Calculated properties

[r2SCAN] AsF3 (Pna2_1, orthorhombic): volume of the unit cell = 268.8 Å³, number of atoms in the cell = 16
[r2SCAN] Sr2Al2O5 (Immm, orthorhombic): volume of the unit cell = 357.4 Å³, number of formula units Z = 2, volume per atom = 19.85 Å³
[PBEsol] Mg4Pt2GaSn (P-6m2): volume of the unit cell (8 atoms) = 148.0 Å³
[LDA] SnPbGe2F8 (P1, triclinic) (remark: doubtful: it relaxed to a cell whose proportions differ from the given one's by over 8%): volume of the unit cell = 167.4 Å³, number of formula units Z = 1
[r2SCAN+D3(BJ)] La2InSbTe6 (Cm, monoclinic): volume of the unit cell = 738.4 Å³, number of atoms in the cell = 20
[r2SCAN] gamma-eucryptite (LiAlSiO4) (Pc, monoclinic): volume of the unit cell (Z = 4) = 322.3 Å³
[r2SCAN] K6CaCl8 (Fm-3m, cubic): volume of the unit cell (Z = 4) = 1958 Å³
[PBEsol] Sc4FeZn3 (P4/mmm): volume of the unit cell (Z = 1) = 136.6 Å³
[rev-vdW-DF2] ScAgF4 (P4/mmm): volume of the unit cell = 77.50 Å³, number of atoms in the cell = 6
[PBEsol] Bi3GaO (Pm-3m): volume of the unit cell = 119.0 Å³, number of formula units Z = 1, volume per atom = 23.79 Å³
[vdW-DF3-opt1] InGeI2Br (Cm, monoclinic): volume of the unit cell (Z = 4) = 679.6 Å³
[WC] 2H-AlP: volume of the unit cell (4 atoms) = 82.91 Å³
[r2SCAN+rVV10] TaNiSi3 (Cmmm, orthorhombic): volume of the unit cell (Z = 4) = 280.5 Å³
[PBEsol] L12 TiNi3 (Pm-3m, cubic): volume of the unit cell = 44.98 Å³, number of formula units Z = 1
[LDA] CaSr3Zn2 (P4mm, tetragonal): volume of the unit cell = 190.2 Å³, number of formula units Z = 1, volume per atom = 31.70 Å³
[HSE06+D3] ZnTe (R3m, rhombohedral): volume of the unit cell (hexagonal axes, 30 atoms) = 825.9 Å³
[r2SCAN] Mg3Sn3S4Se2 (P3m1): volume of the unit cell (12 atoms) = 264.1 Å³, volume per atom = 22.01 Å³
[PET-OMAD-S (machine-learned potential)] ordered Ga0.5Al0.5P (Pmc2_1, orthorhombic): volume of the unit cell = 162.4 Å³, number of atoms in the cell = 8, volume per atom = 20.30 Å³
[PET-MAD-S 1.6 (machine-learned potential)] ZnSnSb2 (R3m, rhombohedral): volume of the unit cell (hexagonal axes, Z = 3) = 377.6 Å³, volume per atom = 31.46 Å³
[rVV10] AgInSnO4 (I-4, tetragonal): volume of the unit cell = 261.5 Å³, number of atoms in the cell = 14
[r2SCAN] L11 CoPt (R-3m): volume of the unit cell (hexagonal axes) = 80.34 Å³, number of formula units Z = 3, volume per atom = 13.39 Å³
[SevenNet-0 (machine-learned potential)] ordered In0.25Ga0.75Sb0.5As0.5 (Pmm2, orthorhombic): volume of the unit cell (8 atoms) = 226.1 Å³
[r2SCAN] NbMnGe (P-62m, hexagonal): volume of the unit cell (9 atoms) = 138.5 Å³, volume per atom = 15.39 Å³
[r2SCAN] TcO3 (Pmmm, orthorhombic): volume of the unit cell = 271.6 Å³, number of formula units Z = 5, volume per atom = 13.58 Å³
[r2SCAN+D3(BJ)] NaAlP2S6 (C2, monoclinic): volume of the unit cell (Z = 2) = 412.5 Å³, volume per atom = 20.62 Å³
[PBEsol] Sc2In3AlN6 (C2/m, monoclinic): volume of the unit cell = 274.9 Å³, number of formula units Z = 2, volume per atom = 11.45 Å³
[r2SCAN] MgO2 (P-6m2, hexagonal): volume of the unit cell (Z = 1) = 30.18 Å³
[r2SCAN+rVV10] AgCu2SbTe4 (I-4, tetragonal): volume of the unit cell = 465.1 Å³, number of formula units Z = 2
[PBEsol] Ba2CN2Cl2 (C2/m, monoclinic): volume of the unit cell = 335.6 Å³, number of formula units Z = 2, volume per atom = 23.97 Å³
[PBEsol] VHg (P21/m): volume of the unit cell (Z = 2) = 68.85 Å³
[r2SCAN] Eu3(BO3)2 (C2/m, monoclinic): volume of the unit cell (Z = 2) = 286.9 Å³, volume per atom = 13.04 Å³
[LDA] ordered In0.75Ga0.25As (P-4m2, tetragonal): volume of the unit cell = 207.6 Å³, number of atoms in the cell = 8